{"formula": "SrBe2N2", "sg": "I4/mcm, #140", "xc": "r2SCAN", "K/G": 1.50, "speed of longitudinal sound waves [km/s]": 7.54, "transverse acoustic velocity [km/s]": 4.48, "average sound velocity [km/s]": 4.96, "Θ_D [K]": 647, "κ_L,min [W/(m K)]": 1.8}
{"formula": "SmIrSb", "sg": "Pnma", "xc": "r2SCAN", "remark": "metallic, and in good metals electrons carry most of the heat", "K/G": 2.45, "speed of longitudinal sound waves [km/s]": 4.15, "transverse acoustic velocity [km/s]": 2.13, "average sound velocity [km/s]": 2.39, "Θ_D [K]": 254, "κ_L,min [W/(m K)]": 0.60}
{"formula": "BaPdZnGe2", "sg": "I-4m2, #119", "xc": "r2SCAN", "remark": "metallic, and in good metals electrons carry most of the heat", "K/G": 2.09, "speed of longitudinal sound waves [km/s]": 3.99, "transverse acoustic velocity [km/s]": 2.16, "average sound velocity [km/s]": 2.41, "Θ_D [K]": 258, "κ_L,min [W/(m K)]": 0.60}
{"formula": "NiPtSn2", "sg": "P-3m1, #164", "xc": "r2SCAN", "remark": "metallic, and in good metals electrons carry most of the heat", "K/G": 2.53, "speed of longitudinal sound waves [km/s]": 4.32, "transverse acoustic velocity [km/s]": 2.20, "average sound velocity [km/s]": 2.46, "Θ_D [K]": 277, "κ_L,min [W/(m K)]": 0.69}